| Compound | Symmetry | Functional | Electron mass (along c) [m_e] | Electron mass (along a) [m_e] | Electron mass (along b) [m_e] |
|---|---|---|---|---|---|
| NaCaVO4 | Cmcm | DFT-r2SCAN | 3.6 | 4.7 | 4.7 |